aluminate sodalite Cd4Al6O12Te was studied in DFT (r2SCAN), where its net spin moment equals 0.00 Bohr magnetons per atom.